Formula	Space group	Theory	Result
Hf6N	R-3	r²SCAN	density ρ 13.15 g/cm³; crystal binding energy relative to isolated atoms 6.75 eV per atom; DOS at the Fermi level 0.74 per eV per atom
AlInSi2S6	I4/mcm	r²SCAN	density ρ 2.43 g/cm³; formation energy with respect to competing phases 21 meV/atom; crystal binding energy relative to isolated atoms 4.14 eV per atom